DFT results

Q: What does PBEsol give for Rb2PuO2Cl4 [C2/m, no. 12] (+2.4% (001) biaxial strain)?
A: The maximum distance from Pu to its first-shell neighbors is 1.747 Å and the strain along the (001) plane normal is -1.688 %.